Ba₂SO (Cc)
functional: GGA-PBEsol
average volume per atom: 27.8 Å^3/atom

BaHgCr₂O₈ (R3̄)
functional: r2SCAN meta-GGA
enthalpy of formation: -1.93 eV per atom